Computed values

Ti5Te6 in C2/c
functional: r²SCAN+rVV10
remark: the magnetic order is undecided
total spin moment: 0.00 μB/formula unit

Heusler MnCo2Ga in Fm-3m
functional: LAK
total spin moment: 5.30 μB/formula unit

Pd2AuPb in P4/mmm
functional: DFT-r2SCAN
total spin moment: 0.00 μB/formula unit

CuGeBr3 in R-3c
functional: vdW-DF-cx
total spin moment: 0.00 μB/formula unit